Simulation summary

crystal & space group & functional & remark & result \\
\hline
NaMg$_{32}$Pt$_{16}$Sn$_{15}$ & Fmm2 & DFT (PBEsol) & - & total magnetic moment 0.00 μB per formula unit \\
Ni$_5$Pt$_3$ & I$\bar{4}$m2 & DFT (PBEsol) & another spin order may be lower & magnetic moment 4.45 μB per formula unit \\
KCu$_2$H$_3$P$_2$O$_8$F$_2$ & C2/m & r2SCAN meta-GGA & - & total magnetic moment 0.00 μB per formula unit \\
MnCoB$_2$ & Pmc2$_1$ & AM05 & - & total moment μ$_{tot}$ 1.94 μB per formula unit \\
Rb2MnI4 & I4/mmm & AK13 & not the ground state & total spin moment per formula unit 5.00 μB \\
Ir$_3$Ga$_5$ & P$\bar{4}$n2 & r2SCAN meta-GGA & - & net magnetic moment 0.00 μB per formula unit \\
Na2SeO4 & P21/c & r2SCAN+rVV10 & - & total magnetic moment 0.00 μB per formula unit \\
Li3Co3TeO8 & C2/m & PBE+U & another spin order may be lower & magnetic moment 2.00 μB per formula unit \\
YNb$_2$Mo$_2$Fe$_8$ & P6/mmm & r2SCAN meta-GGA & the magnetic order is undecided & net magnetic moment 0.00 μB per formula unit \\
Mn$_4$Al$_7$ & I4/mmm & r2SCAN meta-GGA & - & net magnetic moment 0.00 μB per formula unit \\
GeSi$_4$As$_4$ & Pa$\bar{3}$ & r2SCANh & - & magnetic moment 0.00 μB per formula unit \\
LuFe$_2$ & Fd$\bar{3}$m & DFT-LDA & - & total moment μ$_{tot}$ 2.58 μB per formula unit \\
skutterudite EuRu$_4$P$_{12}$ & - & r2SCAN meta-GGA & - & net magnetic moment 6.77 μB/formula unit \\
C$_4$S$_6$ & P2$_1$/c & r2SCAN+rVV10 & - & magnetic moment per formula unit 0.00 μB \\
CeNi$_3$ & Pmma & r2SCAN+rVV10 & - & magnetic moment 0.00 μB/formula unit \\
Sc$_6$Co$_2$As & Immm & r2SCAN meta-GGA & - & net magnetic moment 0.00 μB per formula unit \\
Hf$_2$CoIn & C2/m & r2SCAN+rVV10 & - & magnetic moment 0.00 μB per formula unit \\
IrSbP & P2$_1$2$_1$2 & r2SCAN meta-GGA & - & total magnetic moment per formula unit 0.00 Bohr magnetons \\
Ba$_2$GaFe$_3$O$_8$ & P3 & DFT (PBEsol) & not the ground state & total magnetic moment 15.00 μB per formula unit \\
Cs$_3$Rb$_4$K$_2$As$_3$ & P$\bar{3}$m1 & r2SCAN+rVV10 & - & total spin moment 0.00 μB/formula unit \\
GdN & Fm-3m & rVV10 & - & total magnetic moment 7.0 μB/formula unit \\
CoPt$_3$ & Cmmm & LDA+SOC & - & total magnetic moment per formula unit 2.63 Bohr magnetons \\
ThOTe & P4/nmm & r2SCAN meta-GGA & - & magnetic moment 0.00 μB/formula unit \\
ScRu$_3$C & Pm$\bar{3}$m & r2SCAN meta-GGA & - & magnetic moment per formula unit 0.00 μB \\